Ba2ScZrO6 [C2/m], in the Ba2YZrO6 lattice
functional: AM05+U
electronic density of states near the Fermi level (within about 0.2 eV): 0.713 states/eV per atom

PuOsB4 [Cmmm], (010) slab, 9.4 Å thick layer
functional: LDA
remark: not the ground state
electronic density of states near the Fermi level (within about 0.2 eV): 1.184 states/eV per atom
spin polarization near the Fermi level: 77.26 %
maximum local spin moment: 4.217 μ_B